PBEsol predicts that Nb$_{8}$CuNi$_{3}$Ag$_{12}$ intermetallic in R$\bar{3}$m (remark: another spin order may be lower) has a net moment of 6.17 μB per formula unit. r2SCAN+rVV10 gives RbBr$_{3}$ (rubidium tribromide) in P4/mmm a magnetic moment per formula unit of 0.00 μB. r2SCAN gives Na$_{2}$Ti$_{3}$O$_{7}$ (sodium trititanate) in P2$_{1}$/m a net moment per formula unit of 0.00 μB. r2SCAN gives OsSi$_{2}$P$_{4}$ in Cc a magnetic moment of 0.00 μB per formula unit. HSE06 gives Pt$_{7}$Sn(SO$_{4}$)$_{8}$ in P$\bar{1}$ a magnetic moment of 0.00 μB/formula unit. r2SCAN+rVV10 gives Cs$_{2}$ReCl$_{4}$F$_{2}$ in C2/m a total spin moment of 0.00 μB per formula unit. r2SCAN+rVV10 predicts that LaBiO in P4/nmm has a net magnetic moment per formula unit of 0.00 μB. r2SCAN+D3 gives manganese aluminate spinel in Fd$\bar{3}$m (remark: D3 may have made this false; in its own antiferromagnetic order) a total magnetic moment of 0.00 μB/formula unit. HSE06+D3 gives Bi2S3 in Pnma a total spin moment per formula unit of 0.00 μB. r2SCAN gives Ti$_{2}$InSn intermetallic in I4/mmm a total magnetic moment per formula unit of 0.00 μB. MS1 predicts that CrPd$_{2}$ intermetallic in Fmmm has a magnetic moment per formula unit of 0.00 μB. r2SCAN gives NiAsP in Pbca a total magnetic moment of 0.00 μB/formula unit. PBEsol gives Mn$_{2}$Pd$_{5}$Cu intermetallic in I4/mmm a magnetic moment of 8.59 μB per formula unit. r2SCAN+rVV10 predicts that the cesium iron chromium sulfide Cs$_{2}$FeCrS$_{4}$ in C2/m has a net moment of 0.00 μB/formula unit. r2SCAN predicts that K2MgMo2O8·2H2O in P-1 has a total spin moment per formula unit of 0.00 μB. r2SCAN predicts that the scandium beryllium silicide ScBeSi in I4$_{1}$md has a net magnetic moment of 0.00 μB per formula unit. PBEsol+SOC gives the uranium copper germanide UCu$_{2}$Ge$_{2}$ in P4/nmm (remark: another spin order may be lower) a net moment of 1.88 μB per formula unit. HSE06 gives Cs$_{12}$SrHg$_{11}$Sb$_{12}$Se$_{36}$ in Cm a magnetic moment per formula unit of 0.00 μB. HSE06 gives Ag$_{2}$HgGeTe$_{2}$Se$_{2}$ in C2 a total magnetic moment per formula unit of 0.00 μB. r2SCAN predicts that the iron palladium telluride FePd$_{9}$Te$_{2}$ in P4/mmm has a net magnetic moment of 0.00 μB per formula unit. r2SCAN+D3 gives Sb$_{6}$O$_{13}$ in C2 a total magnetic moment of 0.00 μB per formula unit. r2SCAN+rVV10 predicts that KNa2In(PO4)2 in P-3 has a total magnetic moment per formula unit of 0.00 μB. r2SCAN predicts that MoPt$_{3}$ intermetallic in Pm$\bar{3}$m has a magnetic moment of 2.13 μB per formula unit. r2SCAN gives the sodium lutetium oxide NaLuO$_{2}$ in R$\bar{3}$m a total spin moment of 0.00 μB per formula unit. PBEsol predicts that Ti$_{3}$Mn$_{4}$Cr intermetallic in Im$\bar{3}$m (remark: another spin order may be lower) has a magnetic moment of 0.89 μB/formula unit. r2SCAN+rVV10 predicts that the tantalum telluride Ta$_{2}$Te$_{5}$ in Pmm2 has a total magnetic moment of 0.00 μB per formula unit. r2SCAN+rVV10 predicts that CsYb$_{2}$I$_{4}$Cl in I4/mcm has a total magnetic moment of 0.00 μB/formula unit. optB86b-vdW gives the sodium mercury phosphide Na$_{4}$HgP$_{2}$ in R$\bar{3}$m a magnetic moment of 0.00 μB/formula unit. WC gives the barium chromium niobium oxide Ba$_{2}$CrNbO$_{6}$ in Fm$\bar{3}$m (remark: not the ground state) a net magnetic moment per formula unit of 3.0 μB. r2SCAN gives the bismuth ruthenium oxide Bi$_{2}$RuO$_{6}$ in P$\bar{1}$ a total magnetic moment per formula unit of 0.00 μB. r2SCAN+rVV10 predicts that RbSbS$_{3}$ in Pca2$_{1}$ has a total magnetic moment per formula unit of 0.00 μB. HSEsol predicts that the silver bismuth tin selenide AgBiSnSe$_{3}$ in P3m1 has a total spin moment of 0.00 μB per formula unit.